Within r2SCAN+rVV10, CrSe4Te (C2/m) is found to have an rms displacement of Se along the a axis at 298 K of 0.109 Å, a square root of the b-axis mean-square displacement of Se at 298 K of 0.092 Å and a root mean square atomic displacement (Se, ∥ c, 298 K) of 0.099 Å. B2Rh5Sc2Zn (P4/mbm) was studied in r2SCAN, where its reflectance at 450 nm equals 46 %, its reflectance at 550 nm equals 50 %, its reflectance at 633 nm equals 49 % and its reflectance at 650 nm equals 50 %. Within HSE06, ordered Sc0.5In0.5N (C2/m) (+1.2% strain applied along the [001] axis) is found to have a computed band gap of 2.59 eV. Within r2SCAN, MgNiZn11 (C2/m) is found to have an average volume per atom of 14.5 A^3/atom. AgBaMg2 (Cmcm) was studied in r2SCAN, where its wavelength of the reflectance dip equals 630 nm and its reflectance at the dip equals 55 %. PtRh (I41/amd) was studied in r2SCAN, where its shortest Rh–Pt bond length equals 2.73 Å. Ag5Au5In (P-1) was studied in r2SCAN, where its average volume per atom equals 18.4 A^3/atom. An O vacancy (V_O) in cubic Ba2O6TaY was studied in r2SCAN with HSE06 band edges (remark: further charges may be stable; The perfect crystal gains by a distortion that a defect or a carrier set off in another calculation, so it is probably unstable at 0 K, and these numbers are for the undistorted form), where its ZPL position for hole capture by a center of charge +1 equals 3.34 eV, its Franck–Condon shift for hole capture at charge +1 equals 1.08 eV, its average phonon energy ⟨ħω⟩ for hole trapping at a defect of charge +1 equals 50 meV, its Huang–Rhys factor S (lower bound, hole capture, q = +1) equals 21.6, its classical activation barrier to radiationless hole capture at a centre of charge +1 equals 1.17 eV and its emission peak energy for radiative hole capture in charge state +1 equals 2.25 eV. Ga2MnO8Te (Cmmm) (temp. 600 K) was studied in r2SCAN+U, where its 50% thermal conductivity accumulation frequency equals 100 1/cm and its 90% thermal conductivity accumulation frequency equals 291 1/cm. Within HSE06, the LaO6Y3(1 0 0) surface (Ia-3) (top layer half a layer of O, then half a layer of Y, Y, 2 O, half a layer of O and 2 O, from the bulk band edges) is found to have a surface ionization potential (IP) of 7.07 eV. KSn2Se4 (Cm) was studied in r2SCAN+rVV10, where its conduction-band density-of-states effective mass equals 0.88 mₑ, its N_c at 300 K equals 2.1e+19 cm^-3, its energy separation to the next conduction band equals 0.52 eV, its hole effective mass m_p* equals 3.0 mₑ, its valence-band density-of-states effective mass equals 5.0 mₑ and its N_v at 300 K equals 2.8e+20 cm^-3. Within r2SCAN+rVV10 with HSE06 band edges, Li incorporated on the Mg sublattice (Li_Mg) in ordered Mg0.5Cd0.5Te (I-42d) (at the allowed chemical potentials that minimize its formation energy) (remark: further charges may be stable) is found to have a formation energy (E_F = E_g/2) of 0.20 eV. 121Sb Mössbauer spectroscopy of InSbTe3 (P21/m) was studied in r2SCAN+rVV10, where its isomer shift (IS) at the Sb site relative to InSb equals -5.62 mm/s, its nuclear quadrupole coupling constant of antimony equals 1.16 mm/s, its EFG V_zz (Sb) equals -2.65 ×10²¹ V/m² and its Sb-site field-gradient asymmetry parameter equals 0.59. Within r2SCAN shifted to the HSE06 gap, NaWO2(PO4) (P21/c) is found to have a n (E ∥ a, λ = 589 nm) of 1.77, a refractive index n_b at 589 nm of 1.86 and a refractive index n for 589 nm light polarised normal to (001) of 1.89. Ag4Mg3Sc (P4/mmm) was studied in r2SCAN, where its bare Drude plasma energy equals 5.86 eV, its minimum principal-axis bare plasma energy ħω_p,min equals 5.73 eV, its lowest plasmon energy equals 9.34 eV, its localised surface plasmon Q factor (−ε_1/ε_2) for 633 nm light equals 0.53, its absorptance averaged over the solar spectrum in the opaque limit equals 28 % and its T_vis of a 10 nm film equals 27 %. Within r2SCAN with HSE06 band edges, Nb incorporated on the Hf sublattice (Nb_Hf) in orthorhombic-I HfO2 (Pbca) is found to have a ZPL position for hole capture by a center of charge 0 of 3.79 eV, a Franck–Condon shift for hole capture at charge 0 of 0.87 eV, an average phonon energy ⟨ħω⟩ for hole trapping at a defect of charge 0 of 74 meV, a Huang–Rhys factor S (lower bound, hole capture, q = 0) of 11.7 and an emission peak energy for radiative hole capture in charge state 0 of 2.92 eV.